When the (101) ScCr2Ga4 surface [I4/mmm] (7.8 Å thick film) is calculated with DFT (PBEsol) (remark: doubtful), the density of states within about 0.2 eV of the Fermi level is 0.683 states/eV per atom, the spin polarisation near the Fermi level is -9.09 % and the largest spin moment on one atom is 1.133 μB. We ran optB88-vdW on SrPdAg [P-6m2] and found that its density of states within about 0.2 eV of the Fermi level is 0.331 states/eV per atom and its mean Fermi velocity is 8.066 10⁵ m/s. We ran DFT-LDA on MgTi [Cmme] and found that its density of states within about 0.2 eV of the Fermi level is 0.574 states/eV per atom and its mean Fermi velocity is 3.202 10⁵ m/s. When CuCr2SnO6 [R3] is calculated with BEEF-vdW, the density of states within about 0.2 eV of the Fermi level is 0.525 states/eV per atom, the spin polarisation near the Fermi level is 100 % and the largest spin moment on one atom is 2.785 μB. When Ga2Al2PBi3 [R3m] is calculated with MVS, the density of states within about 0.2 eV of the Fermi level is 0.044 states/eV per atom. We ran DFT (PBEsol) on CoPdTi2 [Pm] and found that its density of states within about 0.2 eV of the Fermi level is 0.928 states/eV per atom and its mean Fermi velocity is 2.312 10⁵ m/s. We ran PBEsol+D3(BJ)-ATM on the (100) surface of U2Pt2In [P4/mbm] (7.7 Å film) (remark: not the ground state) and found that its density of states within about 0.2 eV of the Fermi level is 2.554 states/eV per atom, its spin polarisation near the Fermi level is 69.32 % and its largest spin moment on one atom is 2.216 μB. We ran TPSS on ordered Ge0.5Si2.5C [Amm2] and found that its density of states within about 0.2 eV of the Fermi level is 0.121 states/eV per atom. We ran r²SCAN+SOC on Zn2LaAs2 [P-3m1] and found that its density of states within about 0.2 eV of the Fermi level is 0.354 states/eV per atom. We ran vdW-DF-C09 on Pt3Al4 [R-3m] (with the lattice vectors of Rh3Al4) and found that its density of states within about 0.2 eV of the Fermi level is 0.340 states/eV per atom. When YTiRh2 [P4/mmm] is calculated with r2SCAN meta-GGA, the density of states within about 0.2 eV of the Fermi level is 0.762 states/eV per atom, the mean Fermi velocity is 3.250 10⁵ m/s, the Drude plasma energy (mean over directions) is 4.150 eV, the Drude plasma energy (in the basal plane) is 3.897 eV, the Drude plasma energy (along c) is 4.614 eV and the resistivity times mean free path, ρλ (mean over directions) is 12.84 10⁻¹⁶ Ω m². We ran r2SCAN meta-GGA on Ti4RuPd [P4/mmm] (-3% (001) biaxial strain) (remark: doubtful: the average over energy may be far from the value at the Fermi level itself, and can even change the other way) and found that its density of states within about 0.2 eV of the Fermi level is 0.743 states/eV per atom.